* Li2UMoO6 (space group P1): r2SCAN+U hole mass along an axis tilted 12° from [10−1] 8.8 m0, hole mass along an axis tilted 18° from [1−11] 18 m0, effective mass of holes at 3° to the b-axis 45 m0
* CuAm2S2O14Te2 (space group P-1, no. 2): r2SCAN m_h at 5° to [100] 18 m0